First-principles data

r2SCAN gives Ra2YSbO6 (Fm-3m) a static k value of 18.4.

PBEsol gives Y₂SnSe₄ (#12) (remark: doubtful) a static k value of 31.4.